formula  space group  method  remark  result
K2NiF6  Fm-3m, No. 225  DFT (PBEsol)  -  cell volume V 524.9 Å³; number of atoms in the cell 36
LaRh2B2N  I4/mmm, No. 139  r2SCAN meta-GGA  -  cell volume V (Z = 2) 151.0 Å³; volume per atom 12.58 Å³
U3Si  I4/mcm  MS-PBEl  -  cell volume V (Z = 4) 290.6 Å³
Pd4Cu3Sn  I4/mmm  r2SCAN meta-GGA  -  cell volume V 229.0 Å³; number of formula units Z 2
Sn2SSe  R-3m, No. 166  MACE-MPA-0 (machine-learned potential)  -  cell volume V (hexagonal axes) 317.3 Å³; number of formula units Z 3
NaFeO2  P41212  HSE06 hybrid DFT  -  cell volume V 223.5 Å³; number of atoms in the cell 16; volume per atom 13.97 Å³
MnNi2CuH  P4/mmm, No. 123  r2SCAN meta-GGA  -  cell volume V 48.55 Å³; number of atoms in the cell 5
nitratine (NaNO3)  R-3c, No. 167  DFT (PBEsol)  -  cell volume V (hexagonal axes) 372.2 Å³; number of formula units Z 6
CuFe  P-6m2, No. 187  EAM (force field)  -  cell volume V 23.87 Å³; number of formula units Z 1; volume per atom 11.93 Å³
Nb2AlC MAX phase  P63/mmc  PBE+D3  -  cell volume V 113.8 Å³; number of atoms in the cell 8; volume per atom 14.22 Å³
Na2PtF6  P4_2/mnm, No. 136  r2SCAN meta-GGA  -  cell volume V (18 atoms) 250.0 Å³
face-centered cubic Ru  -  DFT (PBEsol)  -  cell volume V (4 atoms) 54.10 Å³
Cs15LiPd8I16Cl32  Cm, No. 8  HSEsol  -  cell volume V 4697 Å³; number of atoms in the cell 144
LiMgF3  R3c, No. 161  r2SCAN meta-GGA  -  cell volume V (hexagonal axes) 295.8 Å³; number of atoms in the cell 30
Nb4Re3Sn  Im-3m  r2SCAN meta-GGA  -  cell volume V 270.9 Å³; number of atoms in the cell 16
Ba2Be4Al2O9  P3, No. 143  r2SCAN meta-GGA  -  cell volume V 186.5 Å³; number of atoms in the cell 17
NbMo15  Pm-3m  HSE06 hybrid DFT  -  cell volume V 248.2 Å³; number of formula units Z 1
HgMnCrF6  P42/mmc  DFT (PBE)  -  cell volume V (18 atoms) 268.7 Å³
BiCuSn3Se5  P3m1, No. 156  r2SCAN meta-GGA  -  cell volume V (10 atoms) 262.6 Å³; volume per atom 26.26 Å³
Y2ZrO4S  R-3m  r2SCAN meta-GGA  -  cell volume V (hexagonal axes, Z = 3) 343.2 Å³
Al2BP3  I-4m2, No. 119  DFT-LDA  -  cell volume V (12 atoms) 203.3 Å³
LuScO2BrCl  Pmm2  HSE06+D3  -  cell volume V 127.4 Å³; number of formula units Z 1
MgTa2B6  R-3m, No. 166  DFT (PBE)  -  cell volume V (hexagonal axes, 27 atoms) 247.3 Å³
BaTiPb2O6  P4mm, No. 99  DFT (PBEsol)  -  cell volume V 145.1 Å³; number of formula units Z 1
Pb5STe3Se  Imm2, No. 44  SevenNet-l3i5 (machine-learned potential)  -  cell volume V 651.5 Å³; number of atoms in the cell 20
LiMnAs  P4/nmm, No. 129  r²SCAN+rVV10  -  cell volume V (Z = 2) 102.6 Å³; volume per atom 17.10 Å³
MoSTe  Cm, No. 8  MACE-MPA-0+D3(BJ) (machine-learned potential)  -  cell volume V 258.9 Å³; number of atoms in the cell 12
Ti5ON4  I4/m, No. 87  DFT (PBE)  -  cell volume V (Z = 2) 193.4 Å³
Na2Cu2SSe  Amm2, No. 38  MACE-MPA-0+D3(BJ) (machine-learned potential)  -  cell volume V 256.9 Å³; number of formula units Z 2; volume per atom 21.41 Å³
AuMn  Pm-3m, No. 221  r2SCAN meta-GGA  not the ground state  cell volume V (Z = 1) 33.05 Å³
Zr2Ti2PbSb  I4mm  HSE12s  -  cell volume V 250.1 Å³; number of formula units Z 2
B3 MgS  -  PBEsol0  -  cell volume V (Z = 4) 178.0 Å³